DFT results

[DFT (r2SCAN)] MnGaAl (space group P42/mmc): magnetic moment = 0.00 μB per formula unit
[vdW-DF-cx] Bi2Po3 (space group R-3m): magnetic moment = 0.00 μB per formula unit
[DFT (LDA)] NbWCo9Cu (space group R3m) (remark: another spin order may be lower): magnetic moment = 8.07 μB per formula unit
[r2SCAN+U] LiCrGeO4 (space group P2/m): magnetic moment = 0.00 μB per formula unit
[DFT (r2SCAN)] Co2ZrAl (space group Fm-3m): magnetic moment = 0.00 μB per formula unit
[DFT (r2SCAN)] Ca5CuPb3 (space group P63/mcm): magnetic moment = 0.00 μB per formula unit
[LAK] BaFe2S4 (space group P6322): magnetic moment = 0.00 μB per formula unit
[DFT (PBE)] PtMo2ReS8 (space group P3m1): magnetic moment = 0.00 μB per formula unit
[DFT (PBE)] LuZrHgGa2 (space group Cmmm): magnetic moment = 0.00 μB per formula unit
[PBEsol+SOC] Fe2Rh (space group Fd-3m) (remark: another spin order may be lower): magnetic moment = 4.28 μB per formula unit
[DFT (r2SCAN)] C15 LaOs2: magnetic moment = 0.00 μB per formula unit
[DFT (r2SCAN)] K2TaO3(OH) (space group Cm): magnetic moment = 0.00 μB per formula unit